formula; space group; case; functional; result
Ca3Cu2Zn2P4; P-3m1; at 300 K; DFT-r2SCAN; "cubic force at classical thermal amplitudes (% of harmonic) 21; four-phonon share of heat-carrying phonon scattering in per cent 6; Wigner coherence term as a percentage of total κL 3"
orthorhombic YGeSi; Cmcm; -; DFT-r2SCAN; bulk modulus 83 GPa
K2Os3WO12; Cm; -; DFT-r2SCAN; CBM effective mass 3.60 m0
ZnHfN2; P3m1; start: r²SCAN; GW (G₀W₀@r2SCAN); calculated energy gap 3.4 eV
YScO3(100)/LiO(11-20) heterostructure; -; -; r2SCAN+rVV10 with HSE06 band edges; "valence band offset (YScO3 relative to LiO) -0.19 eV; conduction band offset (YScO3 relative to LiO) 1.75 eV"
TiSe2; P42/mnm; -; PET-OMAD-S (machine-learned potential); frequency of the lowest Γ-point optical mode (negative values denote imaginary frequencies) 26.07 cm⁻¹
orthorhombic Zn2PdMgBa; Imm2; -; DFT-r2SCAN; "Mg quadrupolar coupling constant CQ (absolute value) 2.25 MHz; Mg NQR frequency ν_NQR (highest line) 0.598 MHz; electric field gradient Vzz at Pd -6.93 ×10²¹ V/m²; EFG asymmetry parameter η at the Pd site 0.82; Pd quadrupolar coupling constant CQ (absolute value) 111 MHz; Pd NQR frequency ν_NQR (highest line) 30.1 MHz"
rhombohedral SmLiS2; R-3m; +2.25% [0001]/[11-20] shear strain; SevenNet-0 (machine-learned potential); frequency of the lowest Γ-point optical mode (negative values denote imaginary frequencies) 69.33 cm⁻¹
hexagonal AlCu2Ca; P6_3/mmc; compare: mixture; DFT (LDA); "V0 (LDA) 18.01 A^3/atom; LDA formation energy -0.266 eV/atom"
tetragonal MnSr2F6; P4_2/mnm; -; r2SCAN + spin-orbit coupling; spin magnetization 0.38 T
tetragonal SnIn2Au2Sb; P-4m2; -; DFT-PBEsol; average DOS within approximately ±0.4 eV of the Fermi level 0.407 states/eV per atom
ZnSnP14; Pnma; Si on P's site, site 8d at 0.02 0.58 0.85, in the growth that favours it most; r2SCAN with HSE06 band edges; formation energy for EF in the middle of the band gap 1.07 eV
C4H14GaN; Pnma; -; r2SCAN+rVV10; "electric field gradient Vzz at N -4.99 ×10²¹ V/m²; EFG asymmetry parameter η at the N site 0.24; N quadrupolar coupling constant CQ (absolute value) 2.47 MHz; N NQR frequency ν_NQR (highest line) 2.00 MHz; electric field gradient Vzz at Ga 17.1 ×10²¹ V/m²; EFG asymmetry parameter η at the Ga site 0.01"
Mg2Ni2AuZn5; P4/mbm; -; DFT-r2SCAN; "average Bader volume of Mg 6.0 Å3; average Bader volume of Ni 16.7 Å3; average Bader volume of Au 23.4 Å3; average Bader volume of Zn 15.6 Å3"
monoclinic IrSrSb; C2/m; -; r2SCAN+rVV10; "width of the energy range where the principal components of Re ε differ in sign 0.00 eV; average interband ε₂ between 800 and 2500 nm 20"
monoclinic Au2ClF3; C2; C2 ordering, 38% unlike pairs; rVV10; "calculated density 7.216 g/cc; mean nearest-neighbor separation 2.129 Å; unit-cell edge length a 12.30 Å; cell parameter along the b axis 6.705 Å; lattice constant c 6.205 Å; lattice angle β of the conventional cell 119.0 °"